{"formula": "GaP with 5×10¹⁶ cm⁻³ Mg at +0.6% strain", "xc": "effective-mass theory with HSE06 parameters and dopant level, in ionisation statistics", "freeze-out temperature Tf [K]": 144}